{"formula": "DyCuPb", "sg": "P6₃mc", "xc": "r²SCAN", "resistivity temperature coefficient α at 300 K [% per K]": 0.35, "77 K resistivity [μΩ·cm]": 5.3, "resistivity of a 8 nm nanowire along the most favorable of the three axes at 300 K [μΩ·cm]": 74, "electronic mean free path λ at T = 300 K weighted by contribution to the current [nm]": 31, "τ_Drude (300 K) [fs]": 44, "κe (Wiedemann–Franz, 300 K) [W/m-K]": 28}
{"formula": "Ti₆O", "sg": "P3̄1c", "xc": "r²SCAN", "resistivity temperature coefficient α at 300 K [% per K]": 0.37, "77 K resistivity [μΩ·cm]": 13, "resistivity of a 8 nm nanowire along the most favorable of the three axes at 300 K [μΩ·cm]": 120, "electronic mean free path λ at T = 300 K weighted by contribution to the current [nm]": 3.0, "τ_Drude (300 K) [fs]": 11, "κe (Wiedemann–Franz, 300 K) [W/m-K]": 7.7}
{"formula": "Ti₅Ge₄", "sg": "Pnma", "xc": "GGA-PBEsol", "resistivity temperature coefficient α at 300 K [% per K]": 0.38, "77 K resistivity [μΩ·cm]": 12, "resistivity of a 8 nm nanowire along the most favorable of the three axes at 300 K [μΩ·cm]": 120, "electronic mean free path λ at T = 300 K weighted by contribution to the current [nm]": 3.8, "τ_Drude (300 K) [fs]": 18, "κe (Wiedemann–Franz, 300 K) [W/m-K]": 6.9}
{"formula": "Sc₃P₂Te", "sg": "P6₃/mmc", "xc": "PBEsol + SOC", "resistivity temperature coefficient α at 300 K [% per K]": 0.40, "77 K resistivity [μΩ·cm]": 1.6, "resistivity of a 8 nm nanowire along the most favorable of the three axes at 300 K [μΩ·cm]": 26, "electronic mean free path λ at T = 300 K weighted by contribution to the current [nm]": 15, "τ_Drude (300 K) [fs]": 29, "κe (Wiedemann–Franz, 300 K) [W/m-K]": 42}
{"formula": "Hf2GaSb3", "sg": "P-4m2", "xc": "PBEsol + SOC", "resistivity temperature coefficient α at 300 K [% per K]": 0.35, "77 K resistivity [μΩ·cm]": 6.1, "resistivity of a 8 nm nanowire along the most favorable of the three axes at 300 K [μΩ·cm]": 47, "electronic mean free path λ at T = 300 K weighted by contribution to the current [nm]": 7.2, "τ_Drude (300 K) [fs]": 9.8, "κe (Wiedemann–Franz, 300 K) [W/m-K]": 22}
{"formula": "Cu₂PSe₄", "sg": "I4̄2m", "xc": "r²SCAN", "resistivity temperature coefficient α at 300 K [% per K]": 0.36, "77 K resistivity [μΩ·cm]": 20, "resistivity of a 8 nm nanowire along the most favorable of the three axes at 300 K [μΩ·cm]": 130, "electronic mean free path λ at T = 300 K weighted by contribution to the current [nm]": 2.1, "τ_Drude (300 K) [fs]": 7.4, "κe (Wiedemann–Franz, 300 K) [W/m-K]": 6.6}
{"formula": "Pd₃Te₂", "sg": "R32", "xc": "r²SCAN", "resistivity temperature coefficient α at 300 K [% per K]": 0.35, "77 K resistivity [μΩ·cm]": 3.3, "resistivity of a 8 nm nanowire along the most favorable of the three axes at 300 K [μΩ·cm]": 36, "electronic mean free path λ at T = 300 K weighted by contribution to the current [nm]": 13, "τ_Drude (300 K) [fs]": 19, "κe (Wiedemann–Franz, 300 K) [W/m-K]": 40}
{"formula": "La₅BiTe₄", "sg": "I4/mmm", "xc": "r²SCAN", "resistivity temperature coefficient α at 300 K [% per K]": 0.34, "77 K resistivity [μΩ·cm]": 6.6, "resistivity of a 8 nm nanowire along the most favorable of the three axes at 300 K [μΩ·cm]": 47, "electronic mean free path λ at T = 300 K weighted by contribution to the current [nm]": 6.1, "τ_Drude (300 K) [fs]": 9.0, "κe (Wiedemann–Franz, 300 K) [W/m-K]": 24}
{"formula": "LaPtGa₆", "sg": "P4/mmm", "xc": "PBEsol + SOC", "resistivity temperature coefficient α at 300 K [% per K]": 0.35, "77 K resistivity [μΩ·cm]": 4.8, "resistivity of a 8 nm nanowire along the most favorable of the three axes at 300 K [μΩ·cm]": 38, "electronic mean free path λ at T = 300 K weighted by contribution to the current [nm]": 7.8, "τ_Drude (300 K) [fs]": 10, "κe (Wiedemann–Franz, 300 K) [W/m-K]": 29}
{"formula": "Zr₃GaC", "sg": "Cmcm", "xc": "r²SCAN", "resistivity temperature coefficient α at 300 K [% per K]": 0.38, "77 K resistivity [μΩ·cm]": 5.9, "resistivity of a 8 nm nanowire along the most favorable of the three axes at 300 K [μΩ·cm]": 27, "electronic mean free path λ at T = 300 K weighted by contribution to the current [nm]": 3.7, "τ_Drude (300 K) [fs]": 8.4, "κe (Wiedemann–Franz, 300 K) [W/m-K]": 18}
{"formula": "CaNi3Ga2", "sg": "P6/mmm", "xc": "r²SCAN", "resistivity temperature coefficient α at 300 K [% per K]": 0.36, "77 K resistivity [μΩ·cm]": 1.9, "resistivity of a 8 nm nanowire along the most favorable of the three axes at 300 K [μΩ·cm]": 8.5, "electronic mean free path λ at T = 300 K weighted by contribution to the current [nm]": 13, "τ_Drude (300 K) [fs]": 19, "κe (Wiedemann–Franz, 300 K) [W/m-K]": 67}
{"formula": "rock-salt ScBi", "sg": "Fm3̄m", "xc": "r²SCAN", "resistivity temperature coefficient α at 300 K [% per K]": 0.36, "77 K resistivity [μΩ·cm]": 3.0, "resistivity of a 8 nm nanowire along the most favorable of the three axes at 300 K [μΩ·cm]": 69, "electronic mean free path λ at T = 300 K weighted by contribution to the current [nm]": 29, "τ_Drude (300 K) [fs]": 41, "κe (Wiedemann–Franz, 300 K) [W/m-K]": 37}
{"formula": "HfNi₂Si₂", "sg": "I4/mmm", "xc": "PBEsol + SOC", "resistivity temperature coefficient α at 300 K [% per K]": 0.38, "77 K resistivity [μΩ·cm]": 1.8, "resistivity of a 8 nm nanowire along the most favorable of the three axes at 300 K [μΩ·cm]": 17, "electronic mean free path λ at T = 300 K weighted by contribution to the current [nm]": 8.7, "τ_Drude (300 K) [fs]": 14, "κe (Wiedemann–Franz, 300 K) [W/m-K]": 61}
{"formula": "LaAg2Zn3", "sg": "P6/mmm", "xc": "r²SCAN", "resistivity temperature coefficient α at 300 K [% per K]": 0.34, "77 K resistivity [μΩ·cm]": 5.2, "resistivity of a 8 nm nanowire along the most favorable of the three axes at 300 K [μΩ·cm]": 35, "electronic mean free path λ at T = 300 K weighted by contribution to the current [nm]": 6.0, "τ_Drude (300 K) [fs]": 7.6, "κe (Wiedemann–Franz, 300 K) [W/m-K]": 30}
{"formula": "NbIr", "sg": "P4/mmm", "xc": "PBEsol + SOC", "resistivity temperature coefficient α at 300 K [% per K]": 0.35, "77 K resistivity [μΩ·cm]": 3.1, "resistivity of a 8 nm nanowire along the most favorable of the three axes at 300 K [μΩ·cm]": 22, "electronic mean free path λ at T = 300 K weighted by contribution to the current [nm]": 4.5, "τ_Drude (300 K) [fs]": 5.0, "κe (Wiedemann–Franz, 300 K) [W/m-K]": 43}
{"formula": "ThPd₂Ge₂", "sg": "I4/mmm", "xc": "r²SCAN", "resistivity temperature coefficient α at 300 K [% per K]": 0.35, "77 K resistivity [μΩ·cm]": 4.5, "resistivity of a 8 nm nanowire along the most favorable of the three axes at 300 K [μΩ·cm]": 22, "electronic mean free path λ at T = 300 K weighted by contribution to the current [nm]": 6.4, "τ_Drude (300 K) [fs]": 8.8, "κe (Wiedemann–Franz, 300 K) [W/m-K]": 33}
{"formula": "LaIrGe", "sg": "I4₁md", "xc": "PBEsol + SOC", "resistivity temperature coefficient α at 300 K [% per K]": 0.34, "77 K resistivity [μΩ·cm]": 24, "resistivity of a 8 nm nanowire along the most favorable of the three axes at 300 K [μΩ·cm]": 120, "electronic mean free path λ at T = 300 K weighted by contribution to the current [nm]": 3.1, "τ_Drude (300 K) [fs]": 8.3, "κe (Wiedemann–Franz, 300 K) [W/m-K]": 6.4}
{"formula": "Sc₂SbSe", "sg": "Pmmn", "xc": "r²SCAN", "resistivity temperature coefficient α at 300 K [% per K]": 0.37, "77 K resistivity [μΩ·cm]": 3.1, "resistivity of a 8 nm nanowire along the most favorable of the three axes at 300 K [μΩ·cm]": 31, "electronic mean free path λ at T = 300 K weighted by contribution to the current [nm]": 9.0, "τ_Drude (300 K) [fs]": 18, "κe (Wiedemann–Franz, 300 K) [W/m-K]": 30}
{"formula": "ScZn₂", "sg": "P6₃/mmc", "xc": "r²SCAN", "resistivity temperature coefficient α at 300 K [% per K]": 0.36, "77 K resistivity [μΩ·cm]": 7.3, "resistivity of a 8 nm nanowire along the most favorable of the three axes at 300 K [μΩ·cm]": 56, "electronic mean free path λ at T = 300 K weighted by contribution to the current [nm]": 3.4, "τ_Drude (300 K) [fs]": 9.5, "κe (Wiedemann–Franz, 300 K) [W/m-K]": 15}